Simulation summary

r2SCAN + spin-orbit coupling predicts that ZnIrFeNb (F-43m) has an orbital moments (spins along c, Fe) of 0.073 μB, an orbital moments (spins along c, Ir) of 0.027 μB, an orbital moments (spins along [110], Fe) of 0.064 μB and an orbital moments (spins along [110], Ir) of 0.016 μB. r2SCAN predicts that PbTh(AsO4)2 (C2/m) has a hole mass (at 3° from [101]) of 1.3 m_e, a hole mass (along [10−1]) of 3.4 m_e and a hole mass (along b) of 5.4 m_e. PBEsol gives MnNbAl (P63/mmc) a formation energy of -0.16 eV/atom. PBEsol+DMFT at 600 K gives columbite-type V2ZnO6 a magnetic ions' share of the states at the poorer edge of the gap by DMFT, taken as 0 if there is no gap or a wide band sets it of 0.00 %. r2SCAN predicts that WLa3N5 (I4/mcm) has an elastic constant (C11) of 207 GPa, an elastic constant (C12) of 62.6 GPa, an elastic constant (C13) of 95.4 GPa, an elastic constant (C33) of 245 GPa, an elastic constant (C44) of 76.8 GPa and an elastic constant (C66) of 49.8 GPa. r2SCAN gives AlAg5 (P-62m) an interband ε2 (3 eV) of 3.3 and an interband ε2 (5 eV) of 4.0. r2SCAN predicts that the (110) surface of Li2GeO3 (Cmc21) (ending in LiO over LiGeO, from the bulk band edges) has a surface ionization energy of 6.70 eV. r2SCAN gives CoLa3Si3 (P-1) a field gradient Vzz (Co) of -2.93 ×10²¹ V/m², a field gradient's asymmetry (Co) of 0.70, a quadrupole coupling size (Co) of 29.7 MHz and a highest NQR line (Co) of 6.03 MHz.